* Ti₅Fe₂Ru₈Sn₂Si₃ (C2/m, monoclinic), (201̄)-oriented surface, spin-paired calculation: r2SCAN+rVV10 work function φ 4.27 eV
* La₅Ag₄Sn (P4/mmm, tetragonal), (101)-oriented surface, 14.6 Å thin film: PBEsol work function φ 3.37 eV